Compound & Symmetry & Theory & Highest principal refractive index n_max (λ → ∞) & Single-oscillator energy E_0 [eV] \\
\hline
Al2MgS4 & No. 166 & r²SCAN with the gap of HSE06, with independent particles & 2.23 & 7.4 \\
Hf3Sc2Lu2O12 & No. 2 & r²SCAN with the gap of HSE06, with independent particles & 2.02 & 10.6 \\